Simulation summary

HSE gives Ca2Ru2GaSi (space group P4mm) a volume of the unit cell of 124.2 Å³ and a number of atoms in the cell of 6.

GFN1-xTB (tight binding) gives Ge3Si2C3 (space group Pm, No. 6) a volume of the conventional unit cell (Z = 1) of 118.3 Å³.

GGA-PBEsol gives AuCoSb4 (space group P2/m, No. 10) a unit cell volume (6 atoms) of 135.3 Å³ and a volume per atom of 22.55 Å³.

TM predicts that B19 IrW has a unit cell volume of 59.29 Å³ and a number of atoms in the cell of 4.